Computed values

PtAgIn4 [P4/mmm, no. 123]
functional: DFT-r2SCAN
colour CIELAB (L*): 84
colour CIELAB (a*): -1
colour CIELAB (b*): -10
colour CIELAB (C*): 10

Sr2Pt7GaP3 [I-4m2, no. 119]
functional: DFT-r2SCAN
colour CIELAB (L*): 77
colour CIELAB (a*): 2
colour CIELAB (b*): 5
colour CIELAB (C*): 6

Au5Sn4Sb [R-3m, no. 166]
functional: DFT-r2SCAN
colour CIELAB (L*): 93
colour CIELAB (a*): 0.00
colour CIELAB (b*): 0.00
colour CIELAB (C*): 0.00

WPt2 [Cmcm, no. 63]
functional: DFT-r2SCAN
colour CIELAB (L*): 80
colour CIELAB (a*): -1
colour CIELAB (b*): -3
colour CIELAB (C*): 3

FeRuSi2 [P4/mmm, no. 123]
functional: DFT-r2SCAN
colour CIELAB (L*): 72
colour CIELAB (a*): -2
colour CIELAB (b*): 0.00
colour CIELAB (C*): 2

ScHf2Pd3 [P4/mmm, no. 123]
functional: DFT-r2SCAN
colour CIELAB (L*): 76
colour CIELAB (a*): 1
colour CIELAB (b*): 34
colour CIELAB (C*): 35

LaCu4Si2 [Cmmm, no. 65]
functional: DFT-r2SCAN
colour CIELAB (L*): 76
colour CIELAB (a*): 1
colour CIELAB (b*): 0.00
colour CIELAB (C*): 1

Pd2Au5Zn5 [C2/m]
functional: DFT-r2SCAN
colour CIELAB (L*): 89
colour CIELAB (a*): 1
colour CIELAB (b*): 19
colour CIELAB (C*): 19

Mo5Pt4 [I4/mmm, no. 139]
functional: DFT-r2SCAN
colour CIELAB (L*): 84
colour CIELAB (a*): 2
colour CIELAB (b*): 1
colour CIELAB (C*): 2

BaIr2Al3 [Cmcm]
functional: DFT-r2SCAN
colour CIELAB (L*): 73
colour CIELAB (a*): 4
colour CIELAB (b*): 1
colour CIELAB (C*): 4

CuCr2S4 [Fd-3m, no. 227]
functional: DFT-r2SCAN
colour CIELAB (L*): 65
colour CIELAB (b*): -1
colour CIELAB (C*): 1

Mg3ZnIn2 [P4/mmm, no. 123]
functional: DFT-r2SCAN
colour CIELAB (L*): 93
colour CIELAB (a*): -2
colour CIELAB (b*): -1
colour CIELAB (C*): 3